{"compound": "HgPPt₅", "space_group": "P4/mmm, #123", "method": "r²SCAN", "hull distance [meV atom⁻¹]": 0.0, "cohesive energy [eV per atom]": 4.86, "density of states at the Fermi energy [per eV per atom]": 0.39, "bare Sommerfeld coefficient [mJ/(mol K²)]": 6.44, "crystal density [g/cm3]": 18, "formation energy with SOC [eV per atom]": -0.226}
{"compound": "NiSb₅Y₁₀", "space_group": "Pmc2₁, #26", "method": "r²SCAN+rVV10", "hull distance [meV atom⁻¹]": 7, "cohesive energy [eV per atom]": 4.87, "density of states at the Fermi energy [per eV per atom]": 0.57, "bare Sommerfeld coefficient [mJ/(mol K²)]": 21.4, "crystal density [g/cm3]": 5.93, "formation energy with SOC [eV per atom]": -0.979}